Calculated properties

r²SCAN gives L21 Ru₂FeSi a unit cell volume of 202.6 Å³ and a number of formula units Z of 4.
r²SCAN gives L10 NiFe a conventional cell volume (Z = 1) of 22.28 Å³ and a volume per atom of 11.14 Å³.